First-principles data

1. NaAuI4O12 (C2, No. 5): r²SCAN unit cell volume 578.5 Å³, number of formula units Z 2
2. KNaIn2Cl8 (I-4): r²SCAN+rVV10 unit cell volume (24 atoms) 650.9 Å³, volume per atom 27.12 Å³
3. Mo5O12 (Pbcn, No. 60): r²SCAN+U unit cell volume (Z = 4) 1230 Å³, volume per atom 18.09 Å³
4. Pb8SSe4Te3 (Pm): r²SCAN+rVV10 unit cell volume 495.1 Å³, number of atoms in the cell 16, volume per atom 30.94 Å³
5. ordered MgGe0.5Si0.5N2 (I-4, No. 82): r²SCAN unit cell volume (16 atoms) 177.8 Å³, volume per atom 11.11 Å³
6. Li4Br3Cl (Pm-3m, No. 221): PET-OMat-S+D3(BJ) (machine-learned potential) unit cell volume 148.8 Å³, number of formula units Z 1
7. TiGa2O2 (C2221, No. 20): r²SCAN unit cell volume (Z = 8) 577.2 Å³
8. TiAl (C2/m): GGA-PBEsol unit cell volume 127.0 Å³, number of formula units Z 4
9. NbS3-HP (P21/m, No. 11): rev-vdW-DF2 unit cell volume 447.4 Å³, number of formula units Z 6, volume per atom 18.64 Å³
10. OsK2O2Br4 (I4/mmm, No. 139): DFT-LDA unit cell volume 429.4 Å³, number of formula units Z 2
11. Ni6Ga2Zn (C2/m): r²SCAN unit cell volume 205.3 Å³, number of formula units Z 2
12. hcp Cd (P63/mmc): PET-OMat-S (machine-learned potential) unit cell volume (2 atoms) 45.34 Å³, volume per atom 22.67 Å³
13. Pt3PdSe4S4 (P-1, No. 2): GGA-PBEsol unit cell volume (Z = 1) 255.1 Å³, volume per atom 21.26 Å³
14. AgCsBrCl (P4/nmm, No. 129): r²SCAN+rVV10 unit cell volume 255.8 Å³, number of atoms in the cell 8
15. chalcopyrite AgGaSe2 (I-42d): DFT-LDA unit cell volume 380.4 Å³, number of formula units Z 4
16. PtInSi (Pnma, No. 62): TM unit cell volume 209.3 Å³, number of atoms in the cell 12, volume per atom 17.44 Å³